First-principles data

R-3c NaNO3(10-11) on P3121 GeO2(10-10) / r2SCAN+rVV10 / minimum distance across the interface d$_{min}$: 1.88 Å
Fd-3m ZrMo2(110) on P63mc AlN(11-20) / r2SCAN+rVV10 / minimum distance across the interface d$_{min}$: 2.05 Å / interfacial dipole: 0.09 eV
P-3m1 PtSe2(0001) on Pmn21 Cu2CdGeS4(010) / r2SCAN+rVV10 / minimum distance across the interface d$_{min}$: 2.49 Å / interfacial dipole: -0.157 eV
trigonal ZrTe$_2$(0001)/antiferroelectric PbZrO$_3$(011) interface / r2SCAN+rVV10 / minimum distance across the interface d$_{min}$: 3.01 Å / interfacial dipole: -0.17 eV
cubic LaRu$_2$(110)/mullite-type Bi$_2$Al$_4$O$_9$(010) interface / r2SCAN+rVV10 / minimum distance across the interface d$_{min}$: 2.26 Å / interfacial dipole: 0.362 eV
orthorhombic perovskite BaTiO$_3$(100)/cubic GaSb(100) interface / r2SCAN+rVV10 / minimum distance across the interface d$_{min}$: 3.51 Å
trigonal Sc$_2$C(0001)/hexagonal ZnO(0001)A interface / r2SCAN+rVV10 / minimum distance across the interface d$_{min}$: 2.03 Å / interfacial dipole: -1.31 eV
Fm-3m Pt(111) on P63/mmc InSe(0001) / r2SCAN+rVV10 / minimum distance across the interface d$_{min}$: 2.55 Å / interfacial dipole: 1.04 eV
cubic LaB$_6$(111)/hexagonal ZnO(11$\bar{2}$0) interface / r2SCAN+rVV10 / minimum distance across the interface d$_{min}$: 1.52 Å / interfacial dipole: -0.62 eV
Pm-3m PrCd(100) on I4/mmm SrO2(001) / r2SCAN+rVV10 / minimum distance across the interface d$_{min}$: 2.38 Å / interfacial dipole: 1.19 eV
tetragonal MoO$_2$(101)/half-Heusler HoNiSb(110) interface / r2SCAN+rVV10 / minimum distance across the interface d$_{min}$: 1.90 Å / interfacial dipole: -0.136 eV
TiSi$_2$(010) [Cmcm]/tetragonal SrO$_2$(001) interface / r2SCAN+rVV10 / minimum distance across the interface d$_{min}$: 1.67 Å / interfacial dipole: -1.40 eV
rutile-type IrO$_2$(101)/hexagonal SrAgP(10$\bar{1}$2) interface / r2SCAN+rVV10 / minimum distance across the interface d$_{min}$: 2.21 Å / interfacial dipole: 1.86 eV
hexagonal TaSi$_2$(10$\bar{1}$0)/cubic CdF$_2$(110) interface / r2SCAN+rVV10 / minimum distance across the interface d$_{min}$: 2.07 Å / interfacial dipole: -0.203 eV
cubic ScPt$_3$(100)/cubic RbF(100) interface / r2SCAN+rVV10 / minimum distance across the interface d$_{min}$: 2.18 Å / interfacial dipole: 4.63 eV
P4/mmm MnPt(110) on R-3m RbSmO2(10-14) / r2SCAN+rVV10 / minimum distance across the interface d$_{min}$: 1.94 Å / interfacial dipole: 2.93 eV
P6/mmm NbAu2(10-10) on P63mc InN(10-10) / r2SCAN+rVV10 / minimum distance across the interface d$_{min}$: 1.97 Å / interfacial dipole: -0.43 eV
P-6m2 TaN(10-11) on Pbam Bi2Al4O9(010) / r2SCAN+rVV10 / minimum distance across the interface d$_{min}$: 2.03 Å / interfacial dipole: 0.87 eV
Fd-3m YIr2(100) on Pcca BiGaO3(001) / r2SCAN+rVV10 / minimum distance across the interface d$_{min}$: 2.14 Å / interfacial dipole: -1.41 eV
cubic VH$_2$(110)/cubic InAs(110) interface / r2SCAN+rVV10 / minimum distance across the interface d$_{min}$: 2.43 Å / interfacial dipole: -0.55 eV
CrB-type TaB(010)/sillenite-type Bi$_{12}$GeO$_{20}$(100) interface / r2SCAN+rVV10 / minimum distance across the interface d$_{min}$: 1.87 Å / interfacial dipole: 1.60 eV
cubic MgAl$_2$O$_4$(100)/cubic SiGe(110) interface, lattice match 2 / r2SCAN+rVV10 / minimum distance across the interface d$_{min}$: 1.67 Å
orthorhombic Sr$_3$P$_4$(100)/sulvanite-type Cu$_3$TaTe$_4$(110) interface / r2SCAN+rVV10 / minimum distance across the interface d$_{min}$: 2.25 Å
Mn5Si3-type Ti$_5$Si$_3$(10$\bar{1}$0)/orthorhombic MgTi$_2$O$_5$(001) interface / r2SCAN+rVV10 / minimum distance across the interface d$_{min}$: 1.90 Å / interfacial dipole: -0.17 eV